1. Nb11VSi11B in Amm2: r2SCAN conventional cell volume 713.3 Å³, number of formula units Z 2, volume per atom 14.86 Å³
2. LaAu2AgGa2 in P-3m1: PET-OMat-S (machine-learned potential) cell volume V 125.7 Å³, number of formula units Z 1, volume per atom 20.96 Å³
3. Zn3SiSe in P3m1: PBEsol volume of the conventional unit cell (Z = 1) 95.91 Å³
4. NiAl2F9 in Cmcm: PBE+U unit cell volume (Z = 4) 631.7 Å³
5. SnPbS2 in P4/mmm: MACE-MPA-0 (machine-learned potential) unit cell volume 104.6 Å³, number of atoms in the cell 4
6. VWMoSi6 in Fmm2: PBE volume of the conventional unit cell (36 atoms) 482.2 Å³
7. TaPtS2Se2 in C2/m: rVV10 unit-cell volume (12 atoms) 266.9 Å³
8. Sn2Si3Ge3 in Pm: r2SCAN unit cell volume (8 atoms) 195.4 Å³, volume per atom 24.43 Å³